| crystal | symmetry | functional | remark | result | observed |
|---|---|---|---|---|---|
| body-centered cubic argon | - | HSE06+D3 | - | density 1.534 g/cm^3 | Ar (solid, Fm-3m): density = 1.65 g/cm³ (solid) |
| amorphous Ga<sub>20</sub>Ge<sub>44</sub>Se<sub>36</sub> (at.%) | - | r2SCAN+rVV10 | a learned potential made the glass | density 4.95 g/cm^3 | - |
| CuB6TeSe | Aea2 | r2SCAN meta-GGA | - | density 4.46 g/cm^3; E<sub>coh</sub> 5.25 eV/atom | - |
| Sc2Se | Pnma | r2SCAN meta-GGA | - | density 4.56 g/cm^3; energy relative to competing phases 89 meV per atom; E<sub>coh</sub> 4.66 eV/atom; DOS at E<sub>F</sub> 0.84 per eV per atom | - |
| Rh2Si2Se | Pbcn | r2SCAN+rVV10 | - | density 6.97 g/cm^3; energy relative to competing phases 333 meV per atom; E<sub>coh</sub> 5.21 eV/atom; DOS at E<sub>F</sub> 0.33 per eV per atom | - |
| YCu<sub>3</sub>Sb<sub>3</sub> | Pmn2<sub>1</sub>, No. 31 | r2SCAN+rVV10 | - | density 7.65 g/cm^3; energy relative to competing phases 24 meV per atom; E<sub>coh</sub> 3.98 eV/atom; DOS at E<sub>F</sub> 0.31 per eV per atom | - |
| amorphous Sn7Se93 | - | r2SCAN+rVV10 | a learned potential made the glass | density 4.355 g/cm^3; elastic modulus 12.391 GPa; CN_avg 2.153; mean bond length 2.418 Å; ΔE<sub>f</sub> 0.020 eV/atom | - |
| ScNb<sub>3</sub>Co<sub>8</sub> | R3m, No. 160 | r2SCAN meta-GGA | - | density 8.795 g/cm^3; average nearest-neighbor distance ⟨d<sub>NN</sub>⟩ 2.486 Å; unit cell dimension a 4.735 Å; cell parameter along the c axis 23.20 Å; average distance from the Nb site to its 16 nearest neighbors 2.803 Å | - |
| lithium pyrosilicate | P-42<sub>1</sub>m, No. 113 | r2SCAN meta-GGA | - | density 2.43 g/cm^3; energy relative to competing phases 16 meV per atom; E<sub>coh</sub> 5.17 eV/atom | - |
| Ti<sub>3</sub>NbV<sub>8</sub> | R3m, No. 160 | r2SCAN meta-GGA | - | density 5.96 g/cm^3 | - |
| LaMnHfTiO<sub>6</sub> | P2/c, No. 13 | r2SCAN meta-GGA | - | density 7.00 g/cm^3; energy relative to competing phases 101 meV per atom; E<sub>coh</sub> 6.76 eV/atom | - |
| Gd<sub>2</sub>Te<sub>2</sub>Se | R-3m, No. 166 | r2SCAN meta-GGA | - | density 6.33 g/cm^3; energy relative to competing phases 101 meV per atom; E<sub>coh</sub> 4.74 eV/atom | - |
| ordered CdPbSb<sub>1.5</sub>P<sub>0.5</sub> | C2, No. 5 | r2SCAN+rVV10 | - | density 6.44 g/cm^3; energy relative to competing phases 142 meV per atom; E<sub>coh</sub> 2.54 eV/atom; DOS at E<sub>F</sub> 0.04 per eV per atom | - |
| Cu<sub>2</sub>Al | Cmcm, No. 63 | r2SCAN meta-GGA | - | density 6.95 g/cm^3; energy relative to competing phases 6 meV per atom; E<sub>coh</sub> 4.02 eV/atom; DOS at E<sub>F</sub> 0.28 per eV per atom | - |
| amorphous Ga<sub>2</sub>O<sub>3</sub>–HfO<sub>2</sub>–TeO<sub>2</sub> (2.6 mol% Ga<sub>2</sub>O<sub>3</sub>, 5.1 mol% HfO<sub>2</sub>, 92.3 mol% TeO<sub>2</sub>) | - | r2SCAN+rVV10 | a learned potential made the glass | density 5.670 g/cm^3; elastic modulus 48.808 GPa; mean cation coordination number 4.167; mean bond length 1.966 Å; ΔE<sub>f</sub> -1.255 eV/atom | - |
| Fe3BeSi2 | P-3m1 | DFT (PBEsol) | - | density 6.62 g/cm^3; energy relative to competing phases -5 meV per atom; DOS at E<sub>F</sub> 0.90 per eV per atom | - |
| Hf<sub>3</sub>MoN<sub>6</sub> | Ia-3, No. 206 | r2SCAN meta-GGA | - | density 9.76 g/cm^3; energy relative to competing phases 84 meV per atom; E<sub>coh</sub> 6.70 eV/atom | - |
| manganese(II) oxide | I-4m2, No. 119 | r2SCAN+rVV10 | - | density 4.67 g/cm^3; energy relative to competing phases -53 meV per atom; E<sub>coh</sub> 5.09 eV/atom | MnO (Fm-3m): cohesive energy = 915.1 kJ/mol (298 K); MnO (manganosite, Fm-3m): density = 5.4 g/cm³ |
| amorphous Si80Ti20 oxide | - | r2SCAN+rVV10 | a learned potential made the glass; the cells have voids | density 2.43 g/cm^3 | - |
| Zr8O2N | P-3m1 | r2SCAN meta-GGA | - | density 6.31 g/cm^3; energy relative to competing phases 94 meV per atom; E<sub>coh</sub> 6.48 eV/atom; DOS at E<sub>F</sub> 0.80 per eV per atom | - |
| Nb3Cr2Ru | P4/mmm | r2SCAN meta-GGA | - | density 8.85 g/cm^3 | - |
| Fe<sub>2</sub>IrSi | F-43m, No. 216 | r2SCAN meta-GGA | - | density 11.31 g/cm^3; energy relative to competing phases 29 meV per atom; E<sub>coh</sub> 5.65 eV/atom; DOS at E<sub>F</sub> 0.41 per eV per atom | - |
| Bi<sub>9</sub>Si<sub>6</sub>O<sub>26</sub> | P1, No. 1 | r2SCAN meta-GGA | - | density 7.03 g/cm^3 | - |
| SrMn(CO<sub>3</sub>)<sub>2</sub> | P6<sub>3</sub>/mmc, No. 194 | r2SCAN+U | - | density 3.21 g/cm^3; energy relative to competing phases 326 meV per atom | - |